NiSbTe in Pmn2_1, orthorhombic
functional: N12
unit cell volume (6 atoms): 125.0 Å³

VAg in Pmma
functional: optPBE-vdW
unit cell volume: 62.51 Å³
number of formula units Z: 2

Zn5SSe2Te2 in Imm2, orthorhombic
functional: DFT-r2SCAN
cell volume: 485.5 Å³
number of atoms in the cell: 20

TiCd2PbO6 in R3, rhombohedral
functional: r2SCAN+rVV10
cell volume V (hexagonal axes, 30 atoms): 382.2 Å³